DFT results

crystal  symmetry  method  result
LuGaN2  Pna2_1  the study of doping limits (r2SCAN, against HSE06's band edges)  n-type doping limit below the conduction band minimum -0.14 eV; p-type pinning energy relative to the VBM 0.80 eV
K2NiF4-type Sr2TiO4  -  the study of doping limits (r2SCAN, against HSE06's band edges)  n-type doping limit below the conduction band minimum -1.491 eV; p-type pinning energy relative to the VBM 0.93 eV
ZnIn10Al8SiP20  P1  the study of doping limits (r2SCAN+rVV10, against HSE06's band edges)  n-type doping limit below the conduction band minimum 0.84 eV; p-type pinning energy relative to the VBM 0.89 eV; lower of the n-type and p-type doping limits 0.84 eV